- rhombohedral Cu<sub>8</sub>ZnIn<sub>3</sub> [R3m]: DFT-r2SCAN energy above hull 42 meV/atom, cohesive energy 3.33 eV/atom, states at Fermi level 0.31 per eV per atom, unenhanced Sommerfeld coefficient 8.8 mJ/(mol K²), density 8.96 g/cm³
- orthorhombic Ta<sub>3</sub>Rh<sub>4</sub>Pd [Pmma]: DFT-r2SCAN energy above hull 77 meV/atom, cohesive energy 6.71 eV/atom, states at Fermi level 0.69 per eV per atom, unenhanced Sommerfeld coefficient 12.96 mJ/(mol K²), density 14.5 g/cm³, formation energy with spin-orbit coupling -0.498 eV/atom
- Ce2HoYN4 [P2/m]: DFT-r2SCAN energy above hull 19 meV/atom, states at Fermi level 0.50 per eV per atom, unenhanced Sommerfeld coefficient 9.52 mJ/(mol K²), density 7.95 g/cm³, net moment without the 4f moments of Ho 0.00 μB per formula unit
- monoclinic Ca<sub>2</sub>La<sub>3</sub>Sn<sub>4</sub> [P2<sub>1</sub>/c]: DFT-r2SCAN energy above hull 94 meV/atom, cohesive energy 4.03 eV/atom, states at Fermi level 0.52 per eV per atom, unenhanced Sommerfeld coefficient 11.07 mJ/(mol K²), density 5.35 g/cm³, formation energy with spin-orbit coupling -0.813 eV/atom